Computed values

Crystal & Case & Functional & Remark & Electron affinity [eV] \\
\hline
MgSnSi2O6 & sheet, two layers, parallel, Sn over Si & HSE12 & doubtful & 0.64 \\
SiO$_{2}$ & (10$\bar{1}$1)-oriented slab, ~14 Å thick, outermost O replaced by S & HSE & - & 4.86 \\